Simulation summary

formula; symmetry; theory; remark; result
Sr2Na2AsPO8; Amm2, No. 38; PBEsol; -; "unit cell volume 406.1 Å³; number of atoms in the cell 28"
Pb2CGe; P3m1, No. 156; LDA; -; "unit cell volume 97.48 Å³; number of formula units Z 1"
V3O5; Cc, No. 9; r²SCAN+U; -; "conventional cell volume 320.6 Å³; number of formula units Z 4"
CaMn4O8; R-3m, No. 166; PBEsol; -; "cell volume (hexagonal axes, Z = 3) 454.2 Å³; volume per atom 11.65 Å³"
K3InP2; Ibam; HSE06; -; "unit cell volume 760.8 Å³; number of formula units Z 4; volume per atom 31.70 Å³"
B2 RhGa; Pm-3m; BLYP; -; "conventional cell volume 29.66 Å³; number of atoms in the cell 2"
MnPd4B; Cmmm, No. 65; r2SCAN; -; "volume of the conventional unit cell 341.0 Å³; number of atoms in the cell 24"
Li3Tl2RhO6; C2/m, No. 12; r2SCAN; -; "volume of the conventional unit cell 272.2 Å³; number of atoms in the cell 24"
IrAg; P-6m2; PET-OMat-S (machine-learned potential); -; "volume of the conventional unit cell (Z = 1) 31.85 Å³; volume per atom 15.93 Å³"
Y3Ni4Ge4; Immm, No. 71; r2SCAN; -; "unit cell volume 366.5 Å³; number of formula units Z 2"
V2PdAuS4; P-3m1, No. 164; PBEsol; -; cell volume V (8 atoms) 125.3 Å³
SiAl2; P-3m1, No. 164; PBEsol; -; "unit cell volume 93.09 Å³; number of formula units Z 2"
wurtzite BSb; -; PBE; -; volume of the unit cell (4 atoms) 73.40 Å³
BaCaMgCl6; P-31c; r²SCAN+rVV10; -; "unit-cell volume (Z = 2) 519.7 Å³; volume per atom 28.87 Å³"
TlHf2Te4; R3m, No. 160; r²SCAN+rVV10; -; "unit cell volume (hexagonal axes) 641.3 Å³; number of atoms in the cell 21"
Hg2GaAlS4; I-4, No. 82; MACE-MPA-0 (machine-learned potential); doubtful: it relaxed to a cell whose proportions differ from the given one's by over 8%; "unit cell volume 400.0 Å³; number of atoms in the cell 16; volume per atom 25.00 Å³"
GdF3; Pnma, No. 62; r2SCAN; -; "cell volume V 201.0 Å³; number of formula units Z 4"
Mn2AlC; P-3m1, No. 164; r2SCAN; -; "conventional cell volume (Z = 2) 91.52 Å³; volume per atom 11.44 Å³"
Fe2GaGeN4; I-4, No. 82; r2SCAN; -; "volume of the unit cell 181.1 Å³; number of atoms in the cell 16"
NbAg5; P4/mmm, No. 123; LDA; -; "volume of the unit cell 96.91 Å³; number of formula units Z 1"
Cd4ZnSTe4; R3m; PBEsol; -; "unit-cell volume (hexagonal axes) 926.6 Å³; number of formula units Z 3"
Sb3Te2; R-3m, No. 166; r2SCAN; -; "conventional cell volume (hexagonal axes, Z = 3) 484.0 Å³; volume per atom 32.27 Å³"
Ba3SrPo4; Pm-3m; r2SCAN; -; unit-cell volume (8 atoms) 361.3 Å³
Cd5HgS5Te; P3m1, No. 156; r2SCAN; -; "volume of the conventional unit cell 324.9 Å³; number of formula units Z 1"